Simulation summary

formula  space group  system  functional  result
BeIBr  Ima2  -  r2SCAN+rVV10  electron effective mass along a 0.58 m₀; electron effective mass along [001] 0.79 m₀; me*[010] 1.2 m₀
Fd-3m TiW(110) [bcc (110)] on Pnma CaTiO3(001)  -  -  r2SCAN+rVV10  d_min (film–substrate) 1.97 Å; interface dipole potential 1.05 eV
NaYGe2O6  No. 15  -  DFT-r2SCAN  per-atom electron population of the occupied O(2p) states 5.0; O 2p-band center vs. VBM (occupied states) -1.77 eV
MgIn2CrF6  No. 139  -  r2SCAN+U  electron effective mass m* 0.50 m₀
C9H8N2S5  No. 2  -  r2SCAN+rVV10 shifted to the HSE06 gap  refractive index at 589 nm in a direction 27° from the b axis 1.79; refractive index at 589 nm for light polarized at 27° to a 2.12; RI at 589 nm (51° from the c axis) 2.47
Hf6CO  No. 163  -  anisotropic Eliashberg theory in r2SCAN  Tc within anisotropic Migdal-Eliashberg theory at the r2SCAN level 0.0 K
ErV2  No. 191  -  PBEsol+SOC  magnetization M 0.81 μB/atom
Dy(SeO3)Cl  No. 62  at 600 K  DFT-r2SCAN  median mean free path of heat carriers 8.8 nm; median speed of heat-carrying phonons 2.2 km s⁻¹; median lifetime of the phonons responsible for heat conduction 2.8 ps